Calculated properties

[LDA] Na4OCl2 (space group I4/mmm, No. 139): volume of the unit cell (14 atoms) = 261.0 Å³
[SevenNet-l3i5 (machine-learned potential)] Cs2TeO4 (cesium tellurate) (space group I4/mmm, No. 139) (remark: doubtful: it relaxed to a cell whose proportions differ from the given one's by over 8%): unit cell volume = 292.3 Å³, number of formula units Z = 2
[r²SCAN] CaLa5 (space group P4/mmm): conventional cell volume (6 atoms) = 228.3 Å³
[r²SCAN] ThRuP8 (space group P-31c, No. 163): cell volume (Z = 2) = 372.2 Å³
[r2SCAN+rVV10] ordered PbBr1.25Cl0.75 (space group Pm, No. 6): cell volume V (12 atoms) = 334.6 Å³
[r²SCAN] NbMoN2 (space group Imm2, No. 44): cell volume V = 167.5 Å³, number of formula units Z = 4
[PET-OMAD-S (machine-learned potential)] MgAg2SnS4 (space group I-42m, No. 121): volume of the unit cell = 371.4 Å³, number of formula units Z = 2
[GGA-PBEsol] CsUAuTe3 (space group Cmcm, No. 63): volume of the unit cell (Z = 4) = 813.6 Å³
[r²SCAN] Cr7Ge (space group P-4m2, No. 115): volume of the unit cell (24 atoms) = 314.9 Å³, volume per atom = 13.12 Å³
[r²SCAN] ScTa40Sb8Se8 (space group P4/mmm): unit cell volume (Z = 1) = 1214 Å³
[MACE-MPA-0 (machine-learned potential)] HgIn4P4Te (space group R3m, No. 160): cell volume V (hexagonal axes, 30 atoms) = 851.0 Å³, volume per atom = 28.37 Å³
[r²SCAN] Nb2CN (space group Pmma, No. 51): volume of the unit cell (Z = 2) = 87.25 Å³